revPBE+D3 gives tetragonal lithium yttrium fluoride (remark: the highest polar mode's) a TO phonon at Γ of 428 cm⁻¹.
revPBE gives cubic cerium(IV) oxide a TO phonon at Γ of 240 cm⁻¹. Experiment gives it a zone-centre TO phonon of 275 cm⁻¹ (fluorite).